Computed values

compound & symmetry & method & result \\
\hline
VZn2 & Fd-3m & PBE & cell volume V (24 atoms) 331.7 Å³ \\
chalcopyrite MgGeP2 & - & r2SCANh & cell volume V (Z = 4) 350.9 Å³ \\
InGa2N3 & P3m1, #156 & r²SCAN & cell volume V 152.8 Å³; number of formula units Z 2; volume per atom 12.73 Å³ \\
NbRhTe5 & Cmcm, #63 & r2SCAN+rVV10 & cell volume V 759.6 Å³; number of formula units Z 4; volume per atom 27.13 Å³ \\